{"formula": "C32H34N2O2S2", "sg": "P-1", "xc": "r2SCAN+D3(BJ)", "remark": "without LO-TO splitting", "maximum zone-center phonon frequency (no LO-TO splitting) [1/cm]": 3210}
{"formula": "MgMnO(PO4)", "sg": "Cc", "xc": "r2SCAN+U", "remark": "without LO-TO splitting", "maximum zone-center phonon frequency (no LO-TO splitting) [1/cm]": 1095}
{"formula": "NbNiPd", "sg": "I4mm", "xc": "r2SCAN meta-GGA", "remark": "doubtful: differences from other cells or methods may come from unequal k-meshes, smearings or other settings; without LO-TO splitting", "maximum zone-center phonon frequency (no LO-TO splitting) [1/cm]": 219}
{"formula": "CsCl-type TiRh", "xc": "r2SCAN meta-GGA", "remark": "has imaginary modes; without LO-TO splitting", "maximum zone-center phonon frequency (no LO-TO splitting) [1/cm]": 188}
{"formula": "Cs₂PbClBr₅", "sg": "I4mm, No. 107", "xc": "AM05", "remark": "without LO-TO splitting", "maximum zone-center phonon frequency (no LO-TO splitting) [1/cm]": 235}
{"formula": "VW7", "sg": "P4/mmm", "xc": "DFT (PBEsol)", "remark": "without LO-TO splitting", "maximum zone-center phonon frequency (no LO-TO splitting) [1/cm]": 283}
{"formula": "MgYNi2Bi2", "sg": "P-3m1", "xc": "HSE06 hybrid DFT", "remark": "without LO-TO splitting", "maximum zone-center phonon frequency (no LO-TO splitting) [1/cm]": 248}
{"formula": "B3N2P", "sg": "Imm2", "xc": "BLYP", "remark": "without LO-TO splitting", "maximum zone-center phonon frequency (no LO-TO splitting) [1/cm]": 982}